Calculated properties

Task: estimate the DFT-r2SCAN result for orthorhombic Ga₃Ir₂Ba (Cmcm).
Answer: Im ε_inter at ħω = 3 eV 7.7 and Im ε_inter at ħω = 5 eV 8.0

Q: What does r2SCAN+U give for ZnFeO(PO4) (Cc)?
A: The calculated E_g is 2.51 eV.

Task: estimate the r2SCAN+rVV10 result for BaGa4Se7 (Pmn21).
Answer: Ba 5p orbital occupancy per atom 6.0, Ba 5p-band center vs. VBM (occupied states) -12.93 eV, Ga 4s orbital occupancy per atom 1.0, Ga 4s-band center vs. VBM (occupied states) -7.07 eV, Ga 4p orbital occupancy per atom 1.7 and Se 4p orbital occupancy per atom 4.6

Q: What does DFT-r2SCAN give for cubic In₂RuLi (Fm3̄m)?
A: The partial DOS of Ru 4d states at E_F per eV and Ru atom is 1.11, the partial DOS of In 5s states at E_F per eV and In atom is 0.034 and the partial DOS of In 5p states at E_F per eV and In atom is 0.33.

Task: estimate the DFT-HSE06 result for wolframite-type ScTaO4 (P2/c).
Answer: calculated smallest direct band-gap energy E_g,dir 5.83 eV, calculated electronic band gap E_g with SOC included 5.82 eV, calculated density 6.91 g cm⁻³ and ΔE vs. competing phases -68 meV/atom

Q: What does DFT-HSE06 give for monoclinic BiLaO₂Se (010) (P2₁/m) (6.1 Å film)?
A: The calculated direct band gap is 2.964 eV.

Q: What does DFT-r2SCAN give for tetragonal AuNi₃Y₂Ge₄ (P4̄m2)?
A: The partial DOS of Y 4d states at E_F per eV and Y atom is 0.50, the partial DOS of Ni 3d states at E_F per eV and Ni atom is 0.52, the partial DOS of Au 5d states at E_F per eV and Au atom is 0.13, the partial DOS of Ge 4s states at E_F per eV and Ge atom is 0.048 and the partial DOS of Ge 4p states at E_F per eV and Ge atom is 0.27.

Q: What does r2SCAN+DMFT at 600 K with a fixed double counting, paramagnetic give for tetragonal PtPdIr (P4/nmm) (double counting: fixed, kelvin: 600)?
A: The DMFT spectral gap in the paramagnetic state is 0.0 eV, the ratio of the DMFT effective mass to the band mass is 1.02, the DMFT Sommerfeld coefficient C_el/T per formula unit is 6.1 mJ/(mol K²), the largest long-time local moment (z component, paramagnetic DMFT) is 0.04 μB and the highest DMFT-calculated instantaneous local moment along the quantization axis is 0.64 μB.